DFT results

2H-niobium diselenide (P6_3/mmc, no. 194) by r²SCAN+rVV10 => formation energy -1.01 eV per atom
Ca2AlSi (Amm2, no. 38) by DFT-r2SCAN => states at the Fermi level 0.29 per eV per atom
CuMg4O5 (I4/mmm, no. 139) by DFT-r2SCAN => bulk modulus 173 GPa
CuCr2SnO6 (R3, no. 146) by DFT-PBEsol => density of states within about 0.2 eV of the Fermi level 0.512 states/eV per atom, spin polarisation near the Fermi level 100 %, largest spin moment on one atom 2.719 μB
Cmc21 Ge2ON2(110) on Ibam SiSe2(100) by r²SCAN+rVV10 => work of separation 0.24 J/m², shortest distance across 2.61 Å, interface dipole 1.09 eV
Pu3BrCl7 (P3m1, no. 156) by r²SCAN+rVV10 => electrons per atom (filled shells, Pu 6d) 1.5, electrons per atom (filled shells, Pu 5f) 5.5, band centre from the Fermi level (filled shells, Pu 5f) -1.09 eV, electrons per atom (filled shells, Br 4p) 5.2, band centre from the Fermi level (filled shells, Br 4p) -4.97 eV, electrons per atom (filled shells, Cl 3p) 5.3
Ca5Cu6O12 (P2/c, no. 13) by DFT-r2SCAN => electron density of states mass 3.0 m_e, effective density of conduction states at 300 K 1.3e+20 per cm³, distance to the next conduction band of its spin 0.12 eV, hole mass 6.7 m_e, hole density of states mass 7.2 m_e, effective density of valence states at 300 K 4.8e+20 per cm³
AuSiAs (C2, no. 5), holes by r²SCAN with spin–orbit coupling (remark: The undoped crystal's own electrons and holes change the coefficient by 10 μV/K or more up to 10¹⁸ per cm³ at 600 K and up to 10¹⁹ at 900 K, and the second set's often at heavier doping and lower temperature too. Those values hang on the gap, and on giving electrons and holes the same relaxation time. r2SCAN usually makes a gap too narrow. HSE06 gives these bands a gap of 0.78 eV) => highest power factor over relaxation time (with a coefficient of at least 100 microvolt per K, 300 K) 21 ×10¹⁰ W/(m K² s)
Rb3AcPu2O9 (P-3m1, no. 164) by DFT-HSE06 => calculated least direct gap 2.55 eV
YZr3N4 (Cmmm, no. 65), neutral N vacancy (VN) (next to 2 Y and 4 Zr), 32-atom cell by DFT-r2SCAN => mean outward shift of the defect site's first shell of neighbours 0.062 Å, largest shift of a host atom 0.114 Å
glassy Ga11Ge40Se49 by r²SCAN+rVV10 (remark: a learned potential made the glass) => density 4.84 g/cm³
Ca4LaS5 (I4/mmm) by DFT-r2SCAN => daylight through a 10 nm film 90 %, width of hyperbolic range 0.51 eV, mean interband ε2 from 800 to 2500 nm 3.0
Sn3Te2S2 (C2/m) by r²SCAN+rVV10 => calculated band gap 0.00 eV
Fe5Pd (Cmmm, no. 65) by DFT-r2SCAN => plasma frequency 6.39 eV, rms Fermi velocity 5.91 ×10⁵ m/s, resistivity times mean free path 9.44 ×10⁻¹⁶ Ω m², lowest plasma frequency 6.21 eV, highest plasma frequency 6.59 eV, resistivity times mean free path along best axis 7.92 ×10⁻¹⁶ Ω m²
Np2Te3 (neptunium sesquitelluride) (Pnma, no. 62) by r²SCAN+rVV10 => net magnetic moment 0.00 μB per atom
Nb4Se3S (P-6m2, no. 187), at 10 GPa by revTPSS (remark: doubtful: the average over energy may be far from the value at the Fermi level itself, and can even change the other way) => density of states within about 0.2 eV of the Fermi level 0.501 states/eV per atom